According to r²SCAN, Na8TbPaMo8O32 (space group No. 82) has a shear modulus of 20 GPa and a Young's modulus of 54 GPa.